Calculated properties

Task: estimate the r2SCAN+rVV10 result for Cs2Sc2US6 (cesium scandium uranium sulfide) (C2/m).
Answer: hole effective mass along [010] 6.5 m_e and valence-band hole effective mass at an angle of 2° to a 9.5 m_e

Q: What does r2SCAN+rVV10 with HSE06 band edges give for rhombohedral Sb(0001) on trigonal CaI2(0001) (remark: this method failed a lab check: a barrier's change between two metals on one substrate)?
A: The electron barrier height is 1.82 eV and the hole barrier height is 2.46 eV.

Task: estimate the DFT-HSE06 result for a DyAsTe(101) slab (Pnma) (DyTe-terminated, with Te beneath, from the bulk band edges) (remark: 4f levels left out).
Answer: E_vac − E_VBM 4.3 eV

Task: estimate the DFT-r2SCAN result for BaFeCd2H8 (P-3m1).
Answer: V_zz(Cd) -3.29 ×10²¹ V/m² and asymmetry parameter η of the Cd EFG tensor 0.00

Task: estimate the DFT-HSE06 result for a (110) slab of Sr-Mg-Zn compound Sr2MgZn (Fm-3m) (5.6 Å thin film).
Answer: vacuum work function 2.8 eV

Q: What does Meep, on PBEsol give for Sc2Ir6B (scandium iridium boride) (Fm-3m) (gap: HSE06, wavelength: 365, period: 100, width: 30, height: 150)?
A: The wire-grid extinction ratio (ER) at λ = 365 nm is 42.2 dB and the WGP transmittance at 365 nm is 63 %.

Q: What does DFT-r2SCAN give for BaCuInP2 (barium copper indium phosphide) (C2/m)?
A: The energy above the ground-state hull is 63 meV/atom, the cohesive energy E_c is 3.67 eV/atom and the density is 5.13 g cm⁻³.

Task: estimate the DFT-r2SCAN result for a (121) slab of Co-Ni-Os-Pt compound Co4Ni16OsPt19 (I4).
Answer: ΔE_O* (r2SCAN) -0.24 eV, ΔE_N* (r2SCAN) -0.91 eV and E_ads(N) − E_ads(O) (r2SCAN) -0.67 eV

Q: What does r2SCAN+rVV10 with HSE06 band edges give for a film of tetragonal RbN3(100) on TiO2(110) [P42/mnm], coincidence cell 3?
A: The valence band offset (film relative to the substrate) is 0.126 eV and the conduction band offset (film relative to the substrate) is 2.31 eV.

Task: estimate the HSE06 + spin-orbit coupling result for the GaAs0.9375P0.0625/Ge heterojunction, pseudomorphic on Ge(110) (remark: this method failed a lab check: barrier for electrons).
Answer: conduction band offset (second layer relative to the first layer) -0.030 eV

Task: estimate the r2SCAN with HSE06 band edges result for a hafnium antisite on the calcium site in Ca2Hf7O16 (calcium hafnium oxide) (R-3) (growth conditions most conducive to defect formation).
Answer: defect formation energy ΔH_D,q (q = +2, E_F = E_V) -7.18 eV

Task: estimate the DFT-r2SCAN result for the La-Cu-Pb compound LaCuPb (P63mc) (biaxially strained by -0.75% in the (10-10) plane).
Answer: electronic density of states near the Fermi level (within about 0.2 eV) 0.189 states/eV per atom, E_strained − E_unstrained 0.993 meV/atom and mean in-plane normal stress in the tension-positive convention -0.842 GPa

Task: estimate the DFT-r2SCAN result for the Co-Sn compound Co8Sn (R-3).
Answer: atomic volume 12 Å3/atom

Q: What does DFT-r2SCAN give for Na5PuO6 (sodium plutonium oxide) (C2/m) (at a temperature of 300 K)?
A: The phonon frequency below which 50% of the heat is carried for a grain size of 100 nm is 88 cm^-1 and the phonon frequency below which 90% of the heat is carried for a grain size of 100 nm is 524 cm^-1.

Task: estimate the DFT-PBEsol result for SrIn2H2 (strontium indium hydride) (P-3m1).
Answer: formation energy -0.3 eV/atom

Task: estimate the r2SCAN+rVV10 result for 1L-WSi2N4 supported on NbS2.
Answer: unrelaxed work of adhesion 0.342 J/m^2, vertical distance between the monolayer and the surface 3.295 Å, contact work function 6.281 eV and shift of the vacuum level caused by the 2D overlayer -1.062 eV